{"formula": "NiMn2Se4", "sg": "Fd-3m, no. 227", "xc": "r2SCAN+SOC", "orbital moment of Ni for a-axis magnetisation [μ_B]": 0.088, "orbital moment of Mn for a-axis magnetisation [μ_B]": 0.017, "orbital moment of Se for a-axis magnetisation [μ_B]": 0.007}
{"formula": "ScCoZn", "sg": "P-62m, no. 189", "xc": "r2SCAN+SOC", "Sc orbital moment for magnetization along the c axis [μ_B]": -0.001}